Simulation summary

According to DFT-HSE06, Y3ScGa2Se6 [Cm] has a cell volume of 582.7 Å³ and a number of atoms in the cell of 24.